orthorhombic palladium diselenide / r²SCAN-L / unit cell volume 280.2 Å³ / number of formula units Z 4
PbSiAs2 (space group I-42d, #122) / vdW-DF-cx / unit cell volume 400.6 Å³ / number of formula units Z 4
Cu2GaAlS4 (space group I-4, #82) / DFT (r2SCAN) / unit cell volume 295.5 Å³ / number of formula units Z 2
TiNb2C2 (space group R-3m, #166) / DFT (r2SCAN) / unit cell volume (hexagonal axes, 15 atoms) 187.9 Å³
Sr3In4 (space group Immm, #71) / WC (remark: doubtful: it relaxed to a cell whose proportions differ from the given one's by over 8%) / unit cell volume 444.1 Å³ / number of formula units Z 2
La4As2P (space group Cmcm) / r²SCAN+rVV10 / unit cell volume 837.5 Å³ / number of atoms in the cell 28
MnNbP2O6 (space group P1, #1) / r²SCAN+U+rVV10 / unit cell volume 984.8 Å³ / number of formula units Z 8
Na2Ca4ZrNbSi4O17F (space group P21) / DFT (r2SCAN) / unit cell volume (60 atoms) 766.8 Å³
Sc3SnN2 (space group P6_3/mmc, #194) / rMS-RPBEl / unit cell volume (Z = 2) 183.8 Å³
barium stannate (space group R-3, #148) / MACE-MPA-0 (machine-learned potential) / unit cell volume (hexagonal axes) 507.0 Å³ / number of formula units Z 6
ReOsSi2P (space group Pbcn, #60) / DFT (r2SCAN) / unit cell volume (Z = 8) 558.8 Å³
Ba2Ir3O8 (space group C2/m) / DFT (PBEsol) / unit cell volume (Z = 2) 385.6 Å³
Mn3Zn2Ga (space group P4/mmm) / PET-OMat-S (machine-learned potential) / unit cell volume 81.54 Å³ / number of formula units Z 1
elpasolite (NaK2AlF6) / r²SCAN0 / unit cell volume (Z = 4) 519.6 Å³
ordered Hf0.5Zr0.5VW (space group Pmma, #51) / DFT (LDA) / unit cell volume 197.6 Å³ / number of atoms in the cell 12 / volume per atom 16.46 Å³
ordered PbSe0.5Te0.5 (space group R-3m, #166) / DFT (r2SCAN) / unit cell volume (hexagonal axes) 384.9 Å³ / number of atoms in the cell 12
Cs2P4S11 (space group C2) / r²SCAN+rVV10 / unit cell volume 895.2 Å³ / number of atoms in the cell 34 / volume per atom 26.33 Å³
Mg2Cd (space group Fm-3m, #225) / DFT (LDA) / unit cell volume (Z = 4) 291.8 Å³
alpha-quartz silica (space group P3_221, #154) / SevenNet-l3i5 (machine-learned potential) / unit cell volume 120.7 Å³ / number of atoms in the cell 9
orthorhombic zinc germanium nitride / DFT (PBE) / unit cell volume (16 atoms) 187.7 Å³ / volume per atom 11.73 Å³
Ta4CoSi (space group I422) / TM / unit cell volume (Z = 2) 187.1 Å³
Na3Ag4Sb4 (space group Immm, #71) / r²SCAN+rVV10 / unit cell volume (Z = 2) 527.3 Å³
HfZr2CN2 (space group Imm2, #44) / DFT (PBE) / unit cell volume (Z = 2) 147.6 Å³ / volume per atom 12.30 Å³
MoRh3Al2 (space group P4/mmm, #123) / PET-OMat-S (machine-learned potential) / unit cell volume 83.39 Å³ / number of formula units Z 1 / volume per atom 13.90 Å³
ordered Sn0.25Si0.75 (space group Pmma, #51) / GFN1-xTB (tight binding) / unit cell volume 191.6 Å³ / number of atoms in the cell 8
Ag2ZnSnS3Te (space group Cm, #8) / SG4 / unit cell volume 384.0 Å³ / number of atoms in the cell 16
Ir3Ga2Al (space group P4/mmm, #123) / DFT (PBEsol) / unit cell volume (Z = 1) 81.83 Å³
Na2Li9Ti19WB48 (space group P6/mmm, #191) / DFT (r2SCAN) / unit cell volume (79 atoms) 800.3 Å³
GeO2 (space group P63/mmc) / MACE-MPA-0 (machine-learned potential) / unit cell volume 256.3 Å³ / number of atoms in the cell 12
L12 PtNi3 (space group Pm-3m) / PET-OMat-S (machine-learned potential) / unit cell volume (4 atoms) 48.44 Å³
Y3Hg2Ga (space group P4/mmm) / mBEEF / unit cell volume (Z = 1) 148.1 Å³
AgS (space group C2/c, #15) / DFT (LDA) / unit cell volume (8 atoms) 144.7 Å³